copper indium gallium selenide (Cu₃In₂GaSe₆) [C2, no. 5], Ni_Cu defect, 4c position, (x, y, z) = (0.17, 0.5, 0.33) | DFT-HSE06 | transition level above valence band (+1/0): 0.39 eV | transition level below conduction band (+1/0): 0.56 eV
barium lanthanum gold telluride (BaLaAuTe₃) [Cmcm, no. 63] | r2SCAN+rVV10 | electron density of states mass: 1.1 m_e | effective density of conduction states at 300 K: 3e+19 per cm³ | distance to the next conduction band: 0.07 eV | hole mass: 0.47 m_e | hole density of states mass: 0.53 m_e | effective density of valence states at 300 K: 9.8e+18 per cm³
HoB2C2 [P4/mbm], electrons | r2SCAN with spin–orbit coupling (remark: The undoped crystal's own electrons and holes change the coefficient by 10 μV/K or more up to 10²⁰ per cm³ at 300 K, up to 10²¹ at 600 K and up to 10²¹ at 900 K, and the second set's often at heavier doping and lower temperature too. Those values hang on the overlap, and on giving electrons and holes the same relaxation time. r2SCAN can close a real gap. In the DFT code and without spin-orbit coupling, HSE06 gives these bands no gap) | Seebeck coefficient at 300 K (doping 1e+18 per cm³): -5 μV/K | Seebeck coefficient at 300 K (doping 1e+19 per cm³): -5 μV/K | Seebeck coefficient at 300 K (doping 1e+20 per cm³): -5 μV/K | Seebeck coefficient at 300 K (doping 1e+21 per cm³): -4 μV/K
YHOSe [P2₁/m, no. 11], ε_biax = -4.5% in the (001) plane, all other strains zero | OFR2 | energy relative to the unstrained cell: 41.96 meV/atom | mean in-plane stress, positive in tension: -9.842 GPa
CuMnP2O7 [C2] | r2SCAN+U and HSE06 | highest polar longitudinal frequency: 1214 cm-1
scandium niobium boride (ScNb₂B₄) [Immm, no. 71] | DFT-r2SCAN | resistivity times mean free path along worst axis: 29.2 ×10⁻¹⁶ Ω m²
CrBrCl₂ [C2/m, no. 12] | r2SCAN+U+rVV10 | magnetisation: 0.37 T
AlTa3N6 [P-4m2] | DFT-r2SCAN | formation energy: -1.03 eV/atom
lanthanum silver telluride (La₇Ag₂Te₂) [Imm2, no. 44] | DFT-r2SCAN | field gradient Vzz (Ag): -8.46 ×10²¹ V/m² | field gradient's asymmetry (Ag): 0.02
SrMnCoP2 [I-4m2], on the lattice of SrMnIrP2 | DFT-PBEsol (remark: without LO-TO splitting) | highest zone-center phonon frequency: 382 cm-1
intermetallic CoCu₃Al₄ [P4/mmm, no. 123], (1 1 0) face | DFT-r2SCAN | surface energy: 1.32 J/m2
yttrium gold nitride (Y₆Au₂N) [P2₁/c, no. 14] | DFT-r2SCAN | electrons outside the atoms per formula unit: 0.64